Q: What does DFT (LDA) give for Fe2Si (space group P-3m1, trigonal) (remark: other calculations of this phase find no net moment)?
A: The net magnetic moment is 1.91 μB per formula unit.

Task: estimate the r2SCAN+U result for SrCo2(PO4)2 (space group P-1, triclinic).
Answer: magnetic moment 0.00 μB/formula unit

Q: What does DFT-PBEsol give for CaCu2O4 (space group I41/a)?
A: The total moment μ_tot is 0.00 μB per formula unit.

Q: What does DFT-PBEsol give for HgMn2Zn2STe4 (space group P1, triclinic) (remark: another spin order may be lower)?
A: The net moment is 10.0 μB/formula unit.

Q: What does DFT-r2SCAN give for Cd2GeS4 (space group I-42m, tetragonal)?
A: The total spin moment is 0.00 μB/formula unit.

Q: What does DFT-r2SCAN give for G-phase Zr6Co7Al16?
A: The net moment m per formula unit is 7.31 μ_B.

Q: What does r2SCAN+U give for MgMnVO4 (space group Imma, orthorhombic)?
A: The magnetic moment per formula unit is 0.00 μB.

Q: What does DFT-r2SCAN give for YMn9Fe3 (space group C2/m, monoclinic)?
A: The total magnetic moment is 1.18 μB per formula unit.

Q: What does DFT-r2SCAN give for karrooite (MgTi2O5) (space group Cmcm, orthorhombic)?
A: The magnetic moment is 0.00 μB/formula unit.

Task: estimate the DFT-r2SCAN result for Ni8Os6Be15 (space group Fm-3m).
Answer: total moment μ_tot 0.00 μB per formula unit

Task: estimate the DFT-r2SCAN result for NiCu2 (space group P-3m1, trigonal).
Answer: magnetic moment 0.00 μB/formula unit

Q: What does r2SCAN+U give for Mn2F7 (space group Cmmm, orthorhombic)?
A: The net moment is 0.00 μB/formula unit.

Task: estimate the rev-vdW-DF2 result for AcOI (space group P4/nmm).
Answer: total spin moment 0.00 μB per formula unit

Task: estimate the DFT-r2SCAN result for Li2Hf2IrPtAlSn (space group Cc, monoclinic).
Answer: total moment μ_tot 0.00 μB per formula unit

Q: What does PBEsol+SOC give for Rb2VBr4I2 (space group C2/m, monoclinic) (remark: another spin order may be lower)?
A: The total magnetic moment is 1.04 μB per formula unit.

Task: estimate the r2SCAN+U+rVV10 result for C6H13Cl2Fe2NO11 (space group Cc, monoclinic).
Answer: net moment per formula unit 0.00 μB